DFT results

| formula | symmetry | system | functional | remark | result |
|---|---|---|---|---|---|
| LiBaAs | P-6m2 | Ba vacancy, in the growth that favours it most | r2SCAN+rVV10 with HSE06 band edges | further charges may be stable | formation energy at the VBM for charge state +4 4.06 eV; formation energy at the VBM for charge state +3 3.79 eV; formation energy at the VBM for charge state +2 3.21 eV; formation energy at the VBM for charge state +1 3.33 eV; formation energy at the VBM for charge state 0 3.48 eV; formation energy at the VBM for charge state -2 3.65 eV |
| Y2O2Se | P-3m1 | at 300 K | r²SCAN | - | median free path of the heat carriers 39 nm; median group speed of heat-conducting phonon modes 2.9 km/s; κ-weighted median phonon relaxation time 13 ps |